Computed values

Sr3OTe2 [C2/c] by r²SCAN+rVV10 => shear modulus μ 21.3 GPa, modulus of elasticity in tension 54.1 GPa, Poisson coefficient 0.27, mass density 4.69 g cm⁻³, K 38.8 GPa, universal elastic anisotropy index 0.32
Hf5Co4Zn [P4/mmm] by r²SCAN => elastic modulus c11 247 GPa, elastic modulus c12 91.1 GPa, elastic modulus c13 101 GPa, elastic modulus c33 218 GPa, elastic modulus c44 84.8 GPa, elastic modulus c66 81.7 GPa
zinc hafnium nitride (ZnHfN2) [P3m1], (11-20)-oriented surface, ZnHfN2-terminated, with ZnHfN2 beneath, from the bulk band edges by HSE06 => surface electron affinity χ 1.28 eV
C2H6N8O3 [P-1] by r²SCAN+rVV10 => electron effective mass me* at 16° from c 3.5 m_0, electron effective mass at 17° from the a axis 7.3 m_0, electron effective mass m* along a direction tilted 5° from the reciprocal axis b* 24 m_0
yttrium palladium zinc silicide (YPdZnSi2) [I-4m2] by r²SCAN => ΔEf -0.78 eV/atom
Hf2Ni2Ag [P4/mbm] by r²SCAN => ρ × λ (worst axis) 16.9 ×10⁻¹⁶ Ω m²
europium manganese oxide (EuMn2O8) [P-3m1] by r²SCAN+rVV10 => unscreened plasma energy of the conduction electrons 0.85 eV, energy of the lowest plasmon mode 7.70 eV, solar absorptance αs (opaque) 78 %, visible transmittance T_vis at a film thickness of 10 nm 64 %, width of the hyperbolic frequency range 0.00 eV, mean ε2 over 800–2500 nm (interband only, no Drude term) 3.1
rock-salt BaSe by vdW-DF2 => orientation-averaged shear modulus G 20.8 GPa, Young's modulus (isotropic average) 51.9 GPa, isotropic Poisson's ratio 0.247, C11 77.4 GPa, C12 12.7 GPa, C13 12.7 GPa
gold aluminum sulfide (AuAlS2) [Cmme] by r²SCAN+rVV10 => in-plane electron effective mass 0.31 m_0, conduction-band density-of-states effective mass 1.2 m_0, 300 K effective density of conduction-band states NC 3.3e+19 per cm³, energy separation between the two lowest conduction bands 0.27 eV, mh 1.4 m_0, intralayer hole effective mass 1.8 m_0
BaSr2MgO [P4/mmm] by r²SCAN+rVV10 => Bader partial charge averaged over Ba sites 0.91 e, Bader partial charge averaged over Sr sites 1.19 e, Bader partial charge averaged over Mg sites -1.73 e, Bader partial charge averaged over O sites -1.55 e
Ba3Fe2Sc2As2O5 [I4/mmm], double counting: fixed, bands: pbesol, kelvin: 600 by PBEsol+DMFT at 600 K with a fixed double counting, paramagnetic => DMFT gap in the paramagnetic phase 0.0 eV, largest long-lived local moment along one axis in paramagnetic DMFT 1.97 μB, largest equal-time local moment ⟨m_z²⟩^(1/2) from dynamical mean-field theory (DMFT) 2.47 μB
K7Fe5S10 [C2/c] by r²SCAN+rVV10 => phonon free energy Fph(50 K) 33 meV/atom, phonon free energy Fph(100 K) 29 meV/atom, phonon free energy Fph(200 K) 9 meV/atom, phonon free energy Fph(298 K) -21 meV/atom, phonon free energy Fph(600 K) -155 meV/atom, phonon free energy Fph(1000 K) -392 meV/atom
GaS [R-3m], electrons by r²SCAN with spin–orbit coupling => S (300 K, doping 1e+18 cm⁻³) -556 uV/K, S (300 K, doping 1e+19 cm⁻³) -359 uV/K, S (300 K, doping 1e+20 cm⁻³) -174 uV/K, S (300 K, doping 1e+21 cm⁻³) -56 uV/K
KCdPaCl6 [P-31c] by r²SCAN+rVV10 => ΔEf -1.89 eV/atom
Sr4P2O (101) [I4/mmm] with a dysprosium chloride (010) [Cmcm] overlayer by r²SCAN+rVV10 => W_sep 0.426 J/m², minimum atom–atom distance between film and substrate 3.02 angstrom, interface dipole 1.45 eV
Suzuki-type Li6VCl8 by r²SCAN+U => one-dimensional r.m.s. amplitude of vibration of lithium atoms at 0 K 0.107 angstrom, one-dimensional r.m.s. amplitude of vibration of vanadium atoms at 0 K 0.047 angstrom, one-dimensional r.m.s. amplitude of vibration of chlorine atoms at 0 K 0.059 angstrom
Gd4Ni2Zn3 intermetallic [P2/m] by r²SCAN => volume per atom 20.9 A^3/atom
ScAu2Al2 intermetallic [I4/mmm] by r²SCAN => Sc-site Vzz 2.88 ×10²¹ V/m², Sc quadrupolar asymmetry parameter ηQ 0.00, absolute value of the nuclear quadrupole coupling constant of scandium 15.3 MHz, maximum scandium nuclear quadrupole resonance (NQR) frequency 3.28 MHz, Al-site Vzz -0.61 ×10²¹ V/m², Al quadrupolar asymmetry parameter ηQ 0.00
BaBiAu2Te2 [P-3m1] by optB86b-vdW => ΔEf -0.56 eV/atom
LaCu2Al5 intermetallic [Immm] by r²SCAN (remark: metallic, and in good metals electrons carry most of the heat) => B/G ratio 1.43, longitudinal speed of sound 6.24 km s⁻¹, transverse wave speed cT 3.75 km s⁻¹, mean sound velocity vm 4.15 km s⁻¹, characteristic Debye temperature Θ 476 K, amorphous limit of the lattice thermal conductivity 1.1 W/m·K
YZr intermetallic [Cmcm] by r²SCAN (remark: metallic, and in good metals electrons carry most of the heat) => B/G ratio 1.65, longitudinal speed of sound 4.45 km s⁻¹, transverse wave speed cT 2.58 km s⁻¹, mean sound velocity vm 2.86 km s⁻¹, characteristic Debye temperature Θ 281 K, amorphous limit of the lattice thermal conductivity 0.58 W/m·K
BaMo2O6 [P2/m] by the learned potential PET-MAD, at its own relaxed structure and not DFT's => volume after relaxation with a machine learning potential 14.26 A^3/atom, MLFF-predicted E_form after MLFF relaxation -2.391 eV/atom, formation energy with respect to competing phases, with relaxations and energies from the same ML interatomic potential 157 meV/atom
cobalt gallium boride (CoGaB) [Immm] by r²SCAN (remark: the magnetic order is undecided) => total magnetic moment per atom 0.00 Bohr magnetons per atom
magnesium nickel oxide (Mg7NiO8) [P4/mmm], (2 0 1)-oriented surface, Mg2O2-terminated, with Mg2O2 and MgNiO2 beneath, from the bulk band edges by r²SCAN+U => surface electron affinity χ 1.12 eV
rubidium thallium titanium chloride (RbTl2TiCl6) [P-1] by r²SCAN+U+rVV10 => conduction-band density-of-states effective mass 4.8 m_0, 300 K effective density of conduction-band states NC 2.7e+20 per cm³, separation between the lowest conduction band and the next one of the same spin 0.00 eV, ΔE from CBM to opposite-spin CBM 0.58 eV, mh 4.6 m_0, hole density-of-states effective mass 3.5 m_0
barium copper oxide (BaCu2O2) [I41/amd] by r²SCAN => combined compliance S11 + S12 (0 K) 11.4 1/TPa, compliance coefficient S13 (0 K) -4.84 1/TPa, compliance coefficient S33 (0 K) 10.6 1/TPa
Ag3InHfTe4 [P-43m] by r²SCAN+rVV10 => mean Ag Bader volume 26.5 Å3, mean In Bader volume 34.5 Å3, mean Hf Bader volume 16.9 Å3, mean Te Bader volume 43.5 Å3
ordered Mg0.75Hg0.25Te [P-43m], pressure: 4 GPa by HSE06 => volume per atom 31.2 A^3/atom
AcFePH [P4/nmm] by r²SCAN => μ_Fe 2.89 μB, μ_P 0.05 μB
ZrSn(PO4)2 [C2/m] by r²SCAN shifted to the HSE06 gap => RI at 589 nm (along b) 1.83, refractive index at 589 nm for light polarized at 16° to a 1.87, refractive index at 589 nm at 17° to the c axis 1.92
potassium titanium oxide (K2TiO3) [Cmcm], interstitial oxygen by r²SCAN with HSE06 band edges (remark: further charges may be stable) => number of unpaired electrons in the 0 charge state 0.00, number of unpaired electrons in the -1 charge state 1, number of unpaired electrons in the -2 charge state 0.00
α-Cs3Sb2Cl9 [P-3m1] by r²SCAN+rVV10 => Cs-projected ⟨ωph⟩ 45 cm-1, Sb-projected ⟨ωph⟩ 125 cm-1, Cl-projected ⟨ωph⟩ 127 cm-1